Simulation summary

crystal  space group  theory  result
Sc4Ru3Ga  R-3m, #166  r²SCAN  cell volume (hexagonal axes, 24 atoms) 402.7 Å³
TaGe  F-43m  r²SCAN  volume of the conventional unit cell 196.5 Å³; number of formula units Z 4
CdAuP  P6_3/mmc, #194  TM  unit-cell volume (Z = 2) 113.9 Å³; volume per atom 18.98 Å³
ullmannite-type IrSbS  -  r²SCAN  conventional cell volume (12 atoms) 224.0 Å³
Mo2SbS2  P2_1/m, #11  r²SCAN  cell volume (Z = 2) 192.0 Å³; volume per atom 19.20 Å³
Cd2HgSSe2  Imm2, #44  PBEsol  unit cell volume (Z = 2) 326.1 Å³
Cu2P  Fm-3m, #225  r²SCAN  cell volume V (12 atoms) 161.5 Å³; volume per atom 13.46 Å³
Al2Ga3P4As  R3m, #160  PBEsol  volume of the unit cell (hexagonal axes) 621.6 Å³; number of formula units Z 3
CaNiCo2O6  Pnma, #62  r2SCAN+rVV10  cell volume V (Z = 8) 760.8 Å³
TaSb  Pnma, #62  r²SCAN  unit-cell volume (Z = 4) 169.9 Å³
Bi2Sb2STe4Se  Cm, #8  PBE+D3(BJ)  unit cell volume 601.9 Å³; number of atoms in the cell 20
ScCu4Ag  F-43m, #216  r²SCAN  unit cell volume 332.6 Å³; number of formula units Z 4
HgGePAs  I2_12_12_1, #24  PET-OMAD-S (machine-learned potential)  cell volume (16 atoms) 376.0 Å³
MnFeAu4Zn2  P4/mmm  PET-OMat-S (machine-learned potential)  volume of the unit cell 127.8 Å³; number of atoms in the cell 8; volume per atom 15.98 Å³
KAgZn3O4  Cm  SevenNet-0 (machine-learned potential)  unit-cell volume (18 atoms) 256.1 Å³
CsInS2  I4/mcm  AM05  conventional cell volume (16 atoms) 490.1 Å³
Na3Ba2Ir6B6  I4/mmm  r2SCAN+rVV10  volume of the conventional unit cell (Z = 2) 638.9 Å³
ordered CdTe0.875S0.125  F-43m, #216  r2SCAN+rVV10  conventional cell volume (64 atoms) 2131 Å³; volume per atom 33.29 Å³
MnSnF4  I4_1md, #109  r2SCAN+U+rVV10  unit-cell volume (Z = 4) 375.4 Å³
K2CdGeTe4  I-4, #82  rev-vdW-DF2  volume of the conventional unit cell 596.8 Å³; number of formula units Z 2; volume per atom 37.30 Å³
Ba2CaMoO6  I4/m, #87  PBEsol  unit cell volume 291.1 Å³; number of formula units Z 2
marcasite-type ruthenium diarsenide  -  PET-OMAD-S (machine-learned potential)  cell volume 99.66 Å³; number of atoms in the cell 6; volume per atom 16.61 Å³
LaBi3O8  Cm, #8  r²SCAN  cell volume (Z = 2) 358.7 Å³
Cs2LiScCl6  Fm-3m, #225  r2SCAN+rVV10  cell volume V 1053 Å³; number of formula units Z 4
perovskite potassium zinc fluoride  -  PBEsol  cell volume V 66.27 Å³; number of formula units Z 1
Al2B4AsP3Sb2  Cm, #8  r²SCAN  unit-cell volume 412.0 Å³; number of atoms in the cell 24
YCo6  P4_2/mnm, #136  r²SCAN  unit-cell volume 186.6 Å³; number of atoms in the cell 14
Rb2HgSnSe4  I-42m  PBEsol  unit cell volume (16 atoms) 478.8 Å³
NiPd  Pm-3m, #221  PBE  conventional cell volume 26.63 Å³; number of formula units Z 1
Cu2CaGeS4  I-42m  r²SCAN  unit-cell volume 326.6 Å³; number of formula units Z 2
Si6Ge3CSn2  Cm, #8  r²SCAN  unit cell volume 504.6 Å³; number of atoms in the cell 24
Zn3WS6  Fm-3m  PET-OMat-S (machine-learned potential)  unit cell volume 858.7 Å³; number of formula units Z 4; volume per atom 21.47 Å³